Cs2NiSb2 in Cmcm (temperature: 300) was studied in Boltzmann equation in r²SCAN+rVV10, where its mean lattice thermal conductivity in r2SCAN with dispersion forces at 300 K equals 0.44 W/(m K), its lattice thermal conductivity in its worst direction at 300 K by the Boltzmann equation in r2SCAN equals 0.30 W/(m K), its ratio of the best direction's lattice thermal conductivity to the worst's at 300 K by the Boltzmann equation in r2SCAN equals 2.03, its mean width of the phonons, as a share of their frequency, at 300 K by the Boltzmann equation in r2SCAN equals 5.9 % and its share of the lattice thermal conductivity that is tunnelling between modes at 300 K by the Boltzmann equation in r2SCAN equals 20 %.

Within Boltzmann equation in r²SCAN+rVV10, rhombohedral Bi₂Sr₃Te₂S₄ in R3̄m, no. 166 is found to have a mean lattice thermal conductivity in r2SCAN with dispersion forces at 300 K of 2.28 W/(m K).